Computed values

monoclinic Li2AgBiSe3 (space group Cc) by r2SCAN+rVV10 => heat of formation -0.74 eV/atom
monoclinic Mo5O14Cl2 (space group Cm) by r2SCAN+rVV10 => heat of formation -1.96 eV/atom